Calculations on moganite-type aluminum orthophosphate with r2SCAN meta-GGA yield an electron Frohlich coupling of 1.96, an electron polaron binding of 175 meV, an electron polaron mass of 0.74 m_e, a hole Frohlich coupling of 8.15 and a mean longitudinal polar phonon of 87 meV.
Calculations on cesium selenocyanate (CsSeCN) (Pnma) with r2SCAN+rVV10 and r2SCAN yield an electron Frohlich coupling of 4.21, an electron polaron binding of 72 meV, an electron polaron mass of 2.9 m_e and a mean longitudinal polar phonon of 16 meV.
Calculations on GeSi7 (P-43m) with r2SCAN meta-GGA yield an electron Frohlich coupling of 0.000, an electron polaron binding of 0.005 meV, an electron polaron mass of 0.31 m_e, a hole Frohlich coupling of 0.000, a hole polaron binding of 0.005 meV and a hole polaron mass of 0.32 m_e.
With r2SCAN+rVV10 and r2SCAN, we obtain for AgBaLaSe<sub>2</sub>Te (Cmcm) an electron Frohlich coupling of 2.48, an electron polaron binding of 47 meV, an electron polaron mass of 1.7 m_e, a hole Frohlich coupling of 1.94, a hole polaron binding of 36 meV and a hole polaron mass of 0.81 m_e.
With r2SCAN meta-GGA, we obtain for CaP2N4 (Cc) an electron Frohlich coupling of 2.34, an electron polaron binding of 176 meV, an electron polaron mass of 1.7 m_e, a hole Frohlich coupling of 3.00, a hole polaron binding of 225 meV and a hole polaron mass of 3.1 m_e.
With r2SCAN+rVV10 and r2SCAN, we obtain for HfW2O8 (P-3m1) an electron Frohlich coupling of 2.51, an electron polaron binding of 173 meV, an electron polaron mass of 1.7 m_e, a hole Frohlich coupling of 4.93, a hole polaron binding of 354 meV and a mean longitudinal polar phonon of 67 meV.
Calculations on marcasite-type RuTe2 (Pnnm) with r2SCAN meta-GGA yield an electron Frohlich coupling of 0.299, an electron polaron binding of 8.7 meV, an electron polaron mass of 0.90 m_e, a hole Frohlich coupling of 0.206, a hole polaron binding of 6.0 meV and a hole polaron mass of 0.42 m_e.
With r2SCAN meta-GGA, we obtain for BaCu<sub>2</sub>GeS<sub>4</sub> (P3<sub>1</sub>21) an electron Frohlich coupling of 0.481, an electron polaron binding of 14 meV, an electron polaron mass of 0.24 m_e and a mean longitudinal polar phonon of 29 meV.
Calculations on C<sub>16</sub>H<sub>10</sub>CdCl<sub>2</sub>N<sub>10</sub>S<sub>2</sub> (P-1) with r2SCAN+rVV10 and r2SCAN yield an electron Frohlich coupling of 5.74 and a mean longitudinal polar phonon of 23 meV.
With r2SCAN+rVV10 and r2SCAN, we obtain for HfS<sub>4</sub>Sn (P2/m) an electron Frohlich coupling of 1.23, an electron polaron binding of 38 meV, an electron polaron mass of 0.52 m_e, a hole Frohlich coupling of 2.23, a hole polaron binding of 75 meV and a mean longitudinal polar phonon of 32 meV.
Calculations on CdS<sub>4</sub>Y<sub>2</sub> thiospinel with r2SCAN+rVV10 and r2SCAN yield an electron Frohlich coupling of 1.02, an electron polaron binding of 39 meV, an electron polaron mass of 0.32 m_e, a hole Frohlich coupling of 1.97, a hole polaron binding of 76 meV and a hole polaron mass of 1.7 m_e.
With r2SCAN+rVV10 and r2SCAN, we obtain for Cd<sub>4</sub>Se<sub>3</sub>Te (Pmm2) an electron Frohlich coupling of 0.339, an electron polaron binding of 8.2 meV, an electron polaron mass of 0.094 m_e, a hole Frohlich coupling of 0.842, a hole polaron binding of 21 meV and a mean longitudinal polar phonon of 24 meV.